Task: estimate the r²SCAN result for YGe3 [Cmcm].
Answer: thermal pressure at 300 K (a) 5.1 MPa/K, thermal pressure at 300 K (b) 2.7 MPa/K and thermal pressure at 300 K (c) 4.4 MPa/K